{"formula": "MgCa2GeN", "sg": "No. 123", "xc": "r²SCAN", "V_zz at the Ca nucleus [×10²¹ V/m²]": -6.37, "calcium electric field gradient (EFG) asymmetry parameter": 0.08, "magnitude of the Ca quadrupole coupling constant [MHz]": 6.29, "highest Ca NQR frequency [MHz]": 1.35, "V_zz at the Mg nucleus [×10²¹ V/m²]": -6.33, "magnesium electric field gradient (EFG) asymmetry parameter": 0.00}